With spin-polarised G0W0 from HSE06 (with PBEsol+U's spin-orbit coupling added), we obtain for Li3Fe5O8 [C2/m] (start: HSE06) an energy separation between spin-up and spin-down conduction band minima from one-shot GW on HSE06 with spin-orbit interaction of 2.87 eV and a HSE06+G0W0+SOC energy of the lowest empty d level relative to the conduction band minimum of 0.00 eV.
Calculations on Co1 F2 [Fm-3m] with spin-polarised G0W0 from HSE06 (with PBE+U's spin-orbit coupling added) yield an energy separation between spin-up and spin-down conduction band minima from one-shot GW on HSE06 with spin-orbit interaction of 0.00 eV, a HSE06+G0W0 band gap with spin-orbit coupling of 7.33 eV and a HSE06+G0W0+SOC energy of the lowest empty d level relative to the conduction band minimum of 1.22 eV.